Calculations on a SrO(100)/SiC(110) [F-43m] heterostructure with r²SCAN+rVV10 with HSE06 band edges yield a VBO (SrO − SiC) of -0.221 eV and a CBO (SrO − SiC) of 2.33 eV.
Calculations on Li2PaPuO6 (#148) with r²SCAN yield a saturation magnetic polarisation J_s of 0.27 T.
Calculations on orthorhombic yttrium chromite with r²SCAN+U yield a magnetization M of 0.00 μB per atom.
With r²SCAN, we obtain for a Mn dopant on a Ti site (4-fold site) in Ti3Si2 (#127) (1 in 18) a cell length a of 6.652 Å, a c of 3.398 Å, a doped-site bond distance d_avg, averaged over the 4 nearest neighbours of 2.611 Å and a relative change in mean atomic volume of -0.592 %.
With HSE06, we obtain for Mg4CuAg3Sb4 (#120) a calculated E_g of 0.32 eV.
Calculations on ScAl5N6 (#156) (-3% biaxial strain in the (0001) plane) with PET-OMAD-S (machine-learned potential) yield a volume of 10.6 A^3/atom.
Calculations on a neutral missing As atom in CaAs (#189) (site 2e at 0 0 0.29, As-rich) with r²SCAN+rVV10 yield a defect formation energy without geometry optimisation of 2.29 eV.
Calculations on amorphous Fe81B11Co8 with r²SCAN (remark: a learned potential made the glass) yield a volumetric mass density of 7.56 g cm⁻³.
With HSE06, we obtain for a N dopant on a S site complexed with a Re dopant on a Mo site in molybdenite (molybdenum disulfide) (#194) (remark: shallow levels aren't counted) a stable charge state for all Fermi levels in the gap of 0 e.
Calculations on Cs2GaCrF6 (#225) with r²SCAN+U yield an E above hull of 77 meV/atom and a crystal density of 4.65 g cm⁻³.
Calculations on hole carriers in Zr2TiPd4Sb4 (#121) with r²SCAN with spin–orbit coupling (remark: The undoped crystal's own electrons and holes change the coefficient by 10 μV/K or more up to 10¹⁸ per cm³ at 600 K and up to 10¹⁹ at 900 K, and the second set's often at heavier doping and lower temperature too. Those values hang on the gap, and on giving electrons and holes the same relaxation time. HSE06 gives these bands a gap of 0.79 eV) yield a S at carrier concentration 1e+18 cm⁻³ and T = 300 K of 539 μV K⁻¹, a S at carrier concentration 1e+19 cm⁻³ and T = 300 K of 341 μV K⁻¹, a S at carrier concentration 1e+20 cm⁻³ and T = 300 K of 149 μV K⁻¹ and a S at carrier concentration 1e+21 cm⁻³ and T = 300 K of 59 μV K⁻¹.
With r²SCAN+rVV10, we obtain for Fr2NiPo2 (#71) an E_f of -0.58 eV/atom.
Calculations on EuIr4B4 (#86) with r²SCAN yield an optical reflectivity R at 450 nm of 44 %, an optical reflectivity R at 550 nm of 47 %, an optical reflectivity R at 633 nm of 45 % and an optical reflectivity R at 650 nm of 45 %.
Calculations on C6H15BaO13P3 (#2) with r²SCAN+rVV10 yield a VB1–VB2 splitting of 0.18 eV.
Calculations on Rb3CdH5 (#140) (+2.4% biaxial strain in the (001) plane) with r²SCAN yield an ε_⊥ (normal to the (001) plane) of -1.618 %.
Calculations on the (001) surface of VAu5 (#65) (3 Au termination above VAu2) with r²SCAN yield an E_vac − E_F of 4.87 eV.